Calculations on monoclinic Ca2Y3S6 (space group C2/m) with DFT (r2SCAN) yield an electric field gradient (EFG) Vzz at calcium nuclei of -0.34 ×10²¹ V/m², an EFG asymmetry parameter η at the Ca site of 0.18, an abs(CQ) for Ca of 0.335 MHz and a frequency of the uppermost Ca NQR line of 0.072 MHz.
With DFT (r2SCAN), we obtain for orthorhombic YCd3 (space group Cmcm) an electric field gradient (EFG) Vzz at yttrium nuclei of -3.56 ×10²¹ V/m² and an EFG asymmetry parameter η at the Y site of 0.17.
With DFT (r2SCAN), we obtain for tetragonal ScNi15Al4 (space group P4/mmm) a number of electrons in occupied 3d states per Sc atom of 2.1, an occupied Sc 3d band center relative to the Fermi level of -2.60 eV, a number of electrons in occupied 3d states per Ni atom of 8.9, an occupied Ni 3d band center relative to the Fermi level of -2.04 eV, a number of electrons in occupied 3p states per Al atom of 2.4 and an occupied Al 3p band center relative to the Fermi level of -4.34 eV.
With DFT (r2SCAN), we obtain for monoclinic NaN2HO6 (space group C2/c) an electron mass parallel to the b-axis of 10 m0, an electron mass 8° off the c-axis of 19 m0 and an electron eff. mass (8° off the (100) normal) of 43 m0.